First-principles data

Zr5Te6(10-10) slab (space group P-3m1), Te-terminated, with 2 Te, 2 Zr and Zr beneath
functional: r²SCAN+rVV10
electron work function: 4.3 eV

Ta2S(0 0 1) slab (space group Pbcm)
functional: r²SCAN
electron work function: 4.5 eV

Cu2SnTe3(1 0 0) slab (space group Imm2)
functional: r²SCAN+rVV10
electron work function: 5.1 eV

Ta4MoFe(0 0 1) slab (space group P4/mmm), Ta-terminated, with Fe beneath
functional: r²SCAN
electron work function: 4.3 eV